DFT results

LuPd₂Ag (No. 123)
functional: TM
unit cell volume: 68.06 Å³
number of formula units Z: 1

SnSiO₄ (No. 150)
functional: rigid-ion Morse (force field)
unit cell volume: 243.0 Å³
number of formula units Z: 2
volume per atom: 20.25 Å³

TlHSe (No. 107)
functional: vdW-DF2
unit cell volume (Z = 2): 177.8 Å³

In₆GaAs₆Sb (No. 160)
functional: PET-OMAD-S (machine-learned potential)
unit cell volume (hexagonal axes): 1191 Å³
number of formula units Z: 3

LaReN₃ (No. 167)
functional: r2SCAN
unit cell volume (hexagonal axes, Z = 6): 367.2 Å³

CsMgAuTe₂ (No. 67)
functional: r2SCAN+SOC
unit cell volume: 726.2 Å³
number of atoms in the cell: 20

VCu (No. 123)
functional: r2SCAN
unit cell volume: 26.82 Å³
number of atoms in the cell: 2

2H-MoSSe (No. 186)
functional: LDA
unit cell volume (6 atoms): 105.3 Å³

Bi₂CoMnO₆ (No. 15)
functional: r2SCAN+U
unit cell volume: 476.8 Å³
number of formula units Z: 4

Cs₂Pt₃Se₄ (No. 69)
functional: HSEsol
unit cell volume (36 atoms): 1039 Å³
volume per atom: 28.85 Å³

LiMgTlO₃ (No. 44)
functional: LDA
unit cell volume (12 atoms): 130.6 Å³

AgWO3 (Pm-3m)
functional: PBE+U
unit cell volume: 60.79 Å³
number of atoms in the cell: 5
volume per atom: 12.16 Å³